| formula | symmetry | theory | remark | result |
|---|---|---|---|---|
| cubic SrSnO3 | Pm-3m | RPBE | - | unit-cell volume (5 atoms) 71.21 Å³; volume per atom 14.24 Å³ |
| Cd2Ta2O7 | Fd-3m | r2SCAN+rVV10 | - | unit-cell volume (88 atoms) 1112 Å³ |
| GeSiO4 | Cmmm | PET-OMat-S+D3(BJ) (machine-learned potential) | - | unit-cell volume (12 atoms) 104.6 Å³; volume per atom 8.713 Å³ |
| LaCr3As3 | P21/m | HSE06+D3 | - | unit-cell volume (14 atoms) 259.4 Å³ |
| AgNiSn2 | P-3m1 | PET-OMat-S (machine-learned potential) | - | unit-cell volume 81.79 Å³; number of atoms in the cell 4; volume per atom 20.45 Å³ |
| K6Au4BrCl | I4/mmm | HSE06 hybrid DFT | - | unit-cell volume 761.8 Å³; number of formula units Z 2 |
| LiCuAg3Zn4 | Imm2 | HSE03 | - | unit-cell volume 275.2 Å³; number of atoms in the cell 18 |
| Mn3Ge | Fm-3m | MACE-MPA-0 (machine-learned potential) | - | unit-cell volume (Z = 4) 192.2 Å³; volume per atom 12.01 Å³ |
| inverse perovskite Sc3InN | - | PET-OMAD-S (machine-learned potential) | - | unit-cell volume 86.04 Å³; number of formula units Z 1 |
| AuCuSn | I4/mmm | GGA-PBEsol | - | unit-cell volume (Z = 4) 212.8 Å³ |
| Pm2O3 | P-3m1 | r2SCAN meta-GGA | - | unit-cell volume (5 atoms) 75.00 Å³ |
| HfZn2Ge | P4/mmm | SCAN+rVV10 | - | unit-cell volume (4 atoms) 62.20 Å³ |
| TiSn2S5Se | P3m1 | DFT-LDA | - | unit-cell volume 189.8 Å³; number of formula units Z 1; volume per atom 21.09 Å³ |
| TaCoAl2 | I4/mmm | PET-OMat-S (machine-learned potential) | not the ground state | unit-cell volume 118.6 Å³; number of formula units Z 2 |
| LaRh2Be2 | I4/mmm | GGA-PBE | - | unit-cell volume (10 atoms) 160.2 Å³; volume per atom 16.02 Å³ |
| Sn6Ge | P21 | r2SCAN meta-GGA | - | unit-cell volume (28 atoms) 934.6 Å³ |
| ScHf3S6 | C2/m | r2SCAN+rVV10 | - | unit-cell volume (20 atoms) 398.2 Å³ |
| SrAu2As2 | P4/nmm | SevenNet-l3i5 (machine-learned potential) | - | unit-cell volume (10 atoms) 229.0 Å³ |
| MoPt2-type VNi2 | - | MEAM (force field) | doubtful: it relaxed to a cell whose proportions differ from the given one's by over 8% | unit-cell volume (Z = 2) 72.85 Å³ |
| CaPdIrO6 | P-31c | r2SCAN meta-GGA | - | unit-cell volume (Z = 2) 230.4 Å³; volume per atom 12.80 Å³ |
| Ga2AlP3 | Cc | PET-MAD-S 1.6 (machine-learned potential) | - | unit-cell volume 488.0 Å³; number of formula units Z 4 |
| LiScPb2O6 | R3 | GGA-PBEsol | - | unit-cell volume (hexagonal axes, 30 atoms) 375.1 Å³ |
| MoTc6N | R-3 | r2SCAN meta-GGA | - | unit-cell volume (hexagonal axes) 320.4 Å³; number of atoms in the cell 24 |
| Ba2PrPt | P4/nmm | r2SCAN+rVV10 | - | unit-cell volume 355.8 Å³; number of atoms in the cell 8 |
| Zr5TaC6 | P-3m1 | r2SCAN meta-GGA | - | unit-cell volume 152.4 Å³; number of atoms in the cell 12; volume per atom 12.70 Å³ |
| Sn2GeC5 | Imm2 | SevenNet-l3i5 (machine-learned potential) | doubtful: it relaxed to a cell whose proportions differ from the given one's by over 8% | unit-cell volume 435.5 Å³; number of formula units Z 4 |
| anatase (TiO2) | - | r2SCAN meta-GGA | - | unit-cell volume 136.8 Å³; number of atoms in the cell 12 |
| LaNi4Co | Cmmm | SevenNet-l3i5 (machine-learned potential) | - | unit-cell volume 171.6 Å³; number of formula units Z 2 |
| FeRuRhGe | F-43m | MS-PBEl | - | unit-cell volume (16 atoms) 213.3 Å³ |
| Mg8SeTe7 | P3m1 | r2SCAN meta-GGA | - | unit-cell volume 525.0 Å³; number of formula units Z 1 |
| VP2O6F2 | P-3 | rev-vdW-DF2 | - | unit-cell volume 140.1 Å³; number of atoms in the cell 11 |
| BaBi2Ta2O9 | I4/mmm | r2SCAN meta-GGA | - | unit-cell volume (28 atoms) 383.9 Å³ |